Ga2TeSe (space group R3m)
functional: PBE+D4
unit cell volume (hexagonal axes): 321.8 Å³
number of formula units Z: 3

Zn2SiTe4 (space group I-42m)
functional: HSE06 hybrid DFT
unit cell volume (14 atoms): 432.2 Å³

antiperovskite Co3CuN
functional: DFT (PBEsol)
unit cell volume (Z = 1): 49.82 Å³

CoCu3 (space group Pm-3m)
functional: EAM (force field)
unit cell volume (4 atoms): 46.56 Å³

Hg2NiWO6 (space group P-1)
functional: r2SCAN+U
unit cell volume (20 atoms): 293.0 Å³
volume per atom: 14.65 Å³

AlB2-type titanium diboride
functional: DFT (PBEsol)
unit cell volume (Z = 1): 25.15 Å³
volume per atom: 8.383 Å³

AgAl3P2Se2 (space group P-4m2)
functional: r2SCAN+D4
unit cell volume (Z = 1): 177.9 Å³

HfPtAuZn (space group F-43m)
functional: r2SCAN meta-GGA
unit cell volume (Z = 4): 270.2 Å³
volume per atom: 16.89 Å³

Al3P2As (space group P3m1)
functional: r2SCAN meta-GGA
unit cell volume (6 atoms): 127.5 Å³

Fr4CuSi2O7 (space group P-1)
functional: r2SCAN meta-GGA
unit cell volume: 305.2 Å³
number of atoms in the cell: 14
volume per atom: 21.80 Å³

Al3CoN (space group R3m)
functional: DFT (PBE)
unit cell volume (hexagonal axes): 195.9 Å³
number of atoms in the cell: 15
volume per atom: 13.06 Å³

TlCrO4Cl (space group P4/n)
functional: r2SCAN+U
unit cell volume: 248.5 Å³
number of atoms in the cell: 14

Be4IrGa (space group F-43m)
functional: DFT (PBEsol)
unit cell volume (24 atoms): 227.1 Å³

CsCd4P3 (space group R-3m)
functional: r2SCAN+D3(BJ)-ATM
unit cell volume (hexagonal axes, 24 atoms): 621.3 Å³

Ni3PdPt4Bi8 (space group P-3m1)
functional: r2SCAN meta-GGA
unit cell volume: 346.1 Å³
number of formula units Z: 1

SnHg2STe2 (space group C2/m)
functional: r2SCAN meta-GGA
unit cell volume (24 atoms): 663.8 Å³
volume per atom: 27.66 Å³

Eu3O3Br2 (space group R-3m)
functional: DFT (PBE)
unit cell volume (hexagonal axes, 48 atoms): 1052 Å³
volume per atom: 21.92 Å³

phosphoryl nitride (PON) (space group Pca21)
functional: r2SCAN+rVV10
unit cell volume (Z = 4): 138.8 Å³
volume per atom: 11.57 Å³

Ba2Fe2As4O11 (space group I4/mcm)
functional: r2SCAN+U
unit cell volume (76 atoms): 1227 Å³

Li4MgP2 (space group R3m)
functional: LAK
unit cell volume (hexagonal axes, Z = 3): 316.9 Å³

Ba2Ir2Zn (space group Immm)
functional: r2SCAN+D3(BJ)-ATM
unit cell volume: 246.7 Å³
number of formula units Z: 2

Fe3Ir5 (space group P2/m)
functional: MACE-MPA-0 (machine-learned potential)
unit cell volume (Z = 1): 109.4 Å³
volume per atom: 13.67 Å³

distrontium copper trioxide (Sr2CuO3) (space group Immm)
functional: DFT (PBE)
unit cell volume: 179.4 Å³
number of formula units Z: 2

Sr4Hg5La (space group P4/mmm)
functional: HSE06 hybrid DFT
unit cell volume (Z = 1): 317.0 Å³
volume per atom: 31.70 Å³

orthorhombic silver tantalate (space group Cmcm)
functional: HSE06 hybrid DFT
unit cell volume: 486.8 Å³
number of atoms in the cell: 40
volume per atom: 12.17 Å³

ScGaZnO4 (space group R3m)
functional: DFT (PBEsol)
unit cell volume (hexagonal axes): 236.8 Å³
number of formula units Z: 3

TlIn2TaCl8 (space group P-1)
functional: r2SCAN+rVV10
unit cell volume: 353.9 Å³
number of atoms in the cell: 12

HfTaCSi (space group R3m)
functional: PET-OMat-S (machine-learned potential)
unit cell volume (hexagonal axes, Z = 3): 177.8 Å³

TaSnSe2 (space group P-6m2)
functional: r2SCAN meta-GGA
unit cell volume (Z = 1): 94.53 Å³

Lu7HfNb8C16 (space group P-1)
functional: r2SCAN meta-GGA
unit cell volume: 397.4 Å³
number of formula units Z: 1

Ba2SrNiP3 (space group Cmce)
functional: DFT (PBE)
unit cell volume: 1573 Å³
number of atoms in the cell: 56

TiCu5Sb (space group P4/mmm)
functional: SG4
unit cell volume: 102.9 Å³
number of formula units Z: 1
volume per atom: 14.71 Å³